Calculated properties

| Formula | Symmetry | Theory | Result |
|---|---|---|---|
| SeOH$_{2}$ | Pca2$_{1}$, No. 29 | r²SCAN+D3(BJ) | cell volume 195.1 Å³; number of formula units Z 4 |
| Sn2SbO6 | C2 | r²SCAN+rVV10 | cell volume (Z = 8) 882.7 Å³; volume per atom 12.26 Å³ |
| Ag$_{2}$CdSiS$_{4}$ | I-42m, No. 121 | PBEsol | cell volume (Z = 2) 344.8 Å³ |
| CoNiCu | P3m1 | PBEsol | cell volume (Z = 1) 32.04 Å³ |
| Rh2Pt2Ni3Al7 | P4/mmm | PBEsol | cell volume (14 atoms) 180.4 Å³ |
| CuCoCr2Te6 | P-62m | r²SCAN+rVV10 | cell volume (Z = 2) 509.2 Å³ |
| AgAuS | Fddd, No. 70 | r²SCAN+rVV10 | cell volume (Z = 16) 982.1 Å³ |
| RbInBiH | R3m, No. 160 | PBEsol | cell volume (hexagonal axes) 375.1 Å³; number of atoms in the cell 12 |
| V2CSn MAX phase | P63/mmc | HSE06 | cell volume 106.3 Å³; number of atoms in the cell 8 |
| Zr5GaSn3 | P63/mcm | r2SCAN | cell volume 385.9 Å³; number of formula units Z 2; volume per atom 21.44 Å³ |
| SrCrCl4 | I4/mcm | r²SCAN+U+rVV10 | cell volume 609.1 Å³; number of formula units Z 4 |
| In$_{3}$GaSbN$_{3}$ | Pm, No. 6 | PBEsol | cell volume (8 atoms) 140.2 Å³ |
| Ga$_{8}$Se$_{5}$S$_{3}$ | P3m1, No. 156 | r²SCAN+D3(BJ) | cell volume 374.6 Å³; number of formula units Z 1 |
| NbNiGe2 | P4/nmm | r2SCAN | cell volume (Z = 2) 118.6 Å³ |
| Ba$_{2}$PbHfO$_{6}$ | Fm-3m, No. 225 | r2SCAN | cell volume (Z = 4) 602.6 Å³ |
| RbAlHf2S5O | Amm2 | SevenNet-l3i5 (machine-learned potential) | cell volume 464.7 Å³; number of atoms in the cell 20; volume per atom 23.24 Å³ |
| LiFeSi$_{2}$ | Cmcm, No. 63 | LDA | cell volume 201.5 Å³; number of formula units Z 4; volume per atom 12.60 Å³ |
| Cs$_{2}$Sr$_{2}$PAs | P4mm, No. 99 | PET-OMAD-S (machine-learned potential) | cell volume 231.5 Å³; number of formula units Z 1 |
| PdNiGe2 | Pmn21 | PBE | cell volume 121.7 Å³; number of atoms in the cell 8; volume per atom 15.21 Å³ |
| Li2BrCl | P4/mmm | PBEsol | cell volume 72.32 Å³; number of formula units Z 1 |
| PbB$_{2}$SO$_{2}$F$_{2}$ | Cm, No. 8 | optB86b-vdW | cell volume 201.7 Å³; number of atoms in the cell 16; volume per atom 12.60 Å³ |
| monoclinic K$_{2}$SnCl$_{6}$ | - | r²SCAN+rVV10 | cell volume 486.7 Å³; number of atoms in the cell 18 |
| Tc$_{2}$AlGe$_{3}$ | Amm2, No. 38 | r2SCAN | cell volume 172.8 Å³; number of formula units Z 2 |
| Hf$_{3}$VO$_{8}$ | C222, No. 21 | LDA | cell volume 305.3 Å³; number of formula units Z 2 |
| Zr$_{3}$MoW$_{2}$Si$_{3}$ | Amm2, No. 38 | r2SCAN | cell volume 301.9 Å³; number of formula units Z 2 |
| HfZr$_{2}$CN$_{2}$ | Immm, No. 71 | PBEsol | cell volume (12 atoms) 144.4 Å³ |
| Hf$_{8}$Si | I4/mmm, No. 139 | MACE-MPA-0 (machine-learned potential) | cell volume (18 atoms) 375.9 Å³ |
| In$_{16}$Se$_{5}$S$_{7}$ | Pm, No. 6 | LDA | cell volume 693.4 Å³; number of formula units Z 1 |
| Fe$_{2}$PtPd$_{2}$Ni$_{3}$ | Pmm2, No. 25 | EAM (force field) | cell volume 99.96 Å³; number of formula units Z 1 |
| KCr$_{3}$SiO$_{8}$ | Cm, No. 8 | PBEsol | cell volume (Z = 2) 265.5 Å³ |
| RbBr3 | P4/mmm | r²SCAN+rVV10 | cell volume (Z = 1) 162.2 Å³; volume per atom 40.56 Å³ |
| HgZn$_{2}$Te$_{3}$ | Cc, No. 9 | r²SCAN+rVV10 | cell volume 724.3 Å³; number of atoms in the cell 24 |